DFT results

BaAgSF (space group P4/nmm)
functional: LAK
cell volume: 176.5 Å³
number of formula units Z: 2